{"formula": "Lu₃Y₅O₁₂", "sg": "P1, No. 1", "xc": "r²SCAN", "maximum thickness-shear electromechanical coupling coefficient k² [%]": 0.0, "maximum effective transverse piezoelectric stress constant of a clamped thin film [C m⁻²]": 0.04, "largest piezoelectric energy harvesting (PEH) figure of merit [GPa]": 0.01}
{"formula": "SrZnOSe", "sg": "P6₃mc, No. 186", "xc": "r²SCAN", "maximum thickness-shear electromechanical coupling coefficient k² [%]": 5.1, "maximum effective transverse piezoelectric stress constant of a clamped thin film [C m⁻²]": 0.48, "largest piezoelectric energy harvesting (PEH) figure of merit [GPa]": 2.7}
{"formula": "ScHfWO6", "sg": "P42nm", "xc": "r²SCAN+U and HSE06", "maximum thickness-shear electromechanical coupling coefficient k² [%]": 0.1, "maximum effective transverse piezoelectric stress constant of a clamped thin film [C m⁻²]": 0.25, "largest piezoelectric energy harvesting (PEH) figure of merit [GPa]": 0.27}
{"formula": "CaLaAsSe", "sg": "R3m, No. 160", "xc": "r²SCAN+rVV10 and r²SCAN", "maximum thickness-shear electromechanical coupling coefficient k² [%]": 0.2, "maximum effective transverse piezoelectric stress constant of a clamped thin film [C m⁻²]": 0.11, "largest piezoelectric energy harvesting (PEH) figure of merit [GPa]": 0.08}
{"formula": "Gd₃AlO₆", "sg": "Cmc2₁, No. 36", "xc": "r²SCAN and HSE06", "maximum thickness-shear electromechanical coupling coefficient k² [%]": 1.3, "maximum effective transverse piezoelectric stress constant of a clamped thin film [C m⁻²]": 0.43, "largest piezoelectric energy harvesting (PEH) figure of merit [GPa]": 1.5}
{"formula": "CaCO3", "sg": "P321", "xc": "r²SCAN", "maximum thickness-shear electromechanical coupling coefficient k² [%]": 2.6, "maximum effective transverse piezoelectric stress constant of a clamped thin film [C m⁻²]": 0.37, "largest piezoelectric energy harvesting (PEH) figure of merit [GPa]": 1.8}